Calculated properties

* monoclinic LaCu2O4 (space group C2/c, #15): a study of an altermagnet's splitting in HSE06 (with r²SCAN's k-mesh correction) (remark: from a coarse k-mesh) HSE06 mean altermagnetic band splitting 0.035 eV
* orthorhombic LaFeO3 (space group Pnma): hybrid DFT (HSE06) HSE06 mean altermagnetic band splitting 0.0152 eV